Computed values

amorphous Sb31Ge7S50Se12 by r2SCAN+rVV10 (remark: a learned potential made the glass) -> density ρ 3.99 g cm⁻³
trigonal NpAm₂O₆ (P-3m1, trigonal) by r2SCAN meta-GGA -> theoretical full band gap of the gapped spin channel 3.51 eV
tetragonal FeRh₂Pt (I-4m2, tetragonal) by r2SCAN meta-GGA -> abs. cross section per particle volume (small sphere in water, 400–700 nm) 8.1 μm²/μm³, abs. cross section per particle volume (small sphere in water, 700–1350 nm) 2.5 μm²/μm³
Mg2SnVO6 (P1) by r2SCAN+U -> μ_V 0.77 μ_B
ScZrZnGa (F-43m) by r2SCAN meta-GGA -> L* 78, color coordinate a* 5, CIELAB b* (+ yellow, − blue) 3, CIE 1976 a,b chroma 6
Li3GdI2Br4 (C2) by r2SCAN+rVV10 -> energy above the convex hull 23 meV atom⁻¹, E_coh per atom 3.52 eV/atom, density ρ 4.42 g cm⁻³, SOC-corrected formation energy -1.718 eV/atom
tetragonal Ta₂NbBi (P4/nmm, tetragonal) by r2SCAN meta-GGA -> V/N 21.6 Å3/atom
tetragonal Zn₄NiMnGa₂ (P4/mmm, tetragonal) by SevenNet-l3i5 (machine-learned potential) (remark: not the ground state) -> formation energy -0.04 eV/atom
trigonal PtSi₃ (P-3m1, trigonal) by r2SCAN meta-GGA -> V/N 17.6 Å3/atom
monoclinic YMg₅Pd₆ (P2/m, monoclinic) by r2SCAN meta-GGA (remark: metallic, and in good metals electrons carry most of the heat) -> B/G ratio 4.18, longitudinal speed of sound 4.33 km s⁻¹, transverse wave speed cT 1.84 km s⁻¹, Debye sound velocity vD 2.08 km s⁻¹, Debye temperature TD 242 K, minimum lattice contribution to the thermal conductivity 0.68 W m⁻¹ K⁻¹
tetragonal Sc₂NiIr (P4/mmm, tetragonal) by r2SCAN meta-GGA -> modulus of rigidity (G) 62.3 GPa, E 163 GPa, ν 0.31, density ρ 8.77 g cm⁻³, bulk modulus 144 GPa, universal anisotropy index A^U 0.07
Zn2Sn2As3P (C2) by HSE06 with spin–orbit coupling -> intrinsic electrical conductivity in the most conductive direction divided by the relaxation time at 600 K 0.00030 ×10¹⁸ per Ω m s, intrinsic electrical conductivity in the most conductive direction divided by the relaxation time at 900 K 0.012 ×10¹⁸ per Ω m s, σ2/τ (undoped, 600 K) 0.00028 ×10¹⁸ per Ω m s, σ2/τ (undoped, 900 K) 0.012 ×10¹⁸ per Ω m s, undoped σ/τ along the least conducting axis at 600 K 0.00024 ×10¹⁸ per Ω m s, undoped σ/τ along the least conducting axis at 900 K 0.0099 ×10¹⁸ per Ω m s